| compound | space group | functional | heat capacity at 50 K and constant volume [J/(mol K)] | heat capacity at 100 K and constant volume [J/(mol K)] | heat capacity at 200 K and constant volume [J/(mol K)] | heat capacity at 298 K and constant volume [J/(mol K)] | heat capacity at 600 K and constant volume [J/(mol K)] | heat capacity at 1000 K and constant volume [J/(mol K)] |
|---|---|---|---|---|---|---|---|---|
| Pr3Sb5O12 | I-43m | r2SCAN | 94 | 208 | 342 | 408 | 472 | 488 |
| Ca3Ga5 | Cmcm | r2SCAN | 63.2 | 139.2 | 180.8 | 191.2 | 197.6 | 198.4 |
| K2BiF5 | Pnma | r2SCAN | 56.8 | 117.6 | 168.0 | 184.0 | 195.2 | 198.4 |
| Ca3Cu2O4Br2 | I4/mmm | r2SCAN+rVV10 | 51 | 129 | 206 | 236 | 264 | 271 |